Calculated properties

IrSbTe (P2_1/c) was studied in DFT (r2SCAN), where its mean distance from the Sb site to its 4 nearest neighbours equals 2.695 Å.